r²SCAN predicts that non-crystalline FeScB (atomic ratio Fe:Sc:B = 68:7:25) (remark: a learned potential made the glass) has a density (d) of 6.681 g/cm³ and a formation energy of -0.031 eV atom⁻¹.

r²SCAN gives VFeIrZn [F-43m] a theoretical density of 11.6 g/cm³.

HSE06 predicts that Zn3MgS4 [No. 160] has a theoretical density of 3.510 g/cm³, a mean nearest-neighbour (NN) spacing of 2.358 Å, an a-axis lattice constant of 3.875 Å, a c of 38.06 Å and an average distance from the S site to its 4 nearest neighbors of 2.375 Å.

r2SCAN+rVV10 gives BaSr4O5 [C2/m] a theoretical density of 5.31 g/cm³, a decomposition energy (negative if stable) of 17 meV/atom and a cohesive energy E_c of 5.41 eV atom⁻¹.

r2SCAN+rVV10 gives PH4F [No. 216] a theoretical density of 1.61 g/cm³ and a cohesive energy E_c of 2.78 eV atom⁻¹.

r2SCAN+rVV10 gives Bi–La–Si–O glass (23.7 at.% Bi, 9.7 at.% La, 5.4 at.% Si and 61.1 at.% O) (remark: a learned potential made the glass) a density (d) of 7.285 g/cm³, a Young's modulus of 49.170 GPa, an average cation CN of 5.234, an average bond distance of 2.268 Å and a formation energy of -2.189 eV atom⁻¹.

r2SCAN+rVV10 predicts that IrRuO5 [No. 14] has a theoretical density of 7.92 g/cm³ and a cohesive energy E_c of 5.01 eV atom⁻¹.

r²SCAN predicts that ReEuBa2O6 [No. 225] has a theoretical density of 7.66 g/cm³.